Calculated properties

r²SCAN predicts that NbNiGa [P-6m2] has a mean Bader basin volume (Nb) of 14.3 Å³, a mean Bader basin volume (Ni) of 13.9 Å³ and a mean Bader basin volume (Ga) of 14.6 Å³.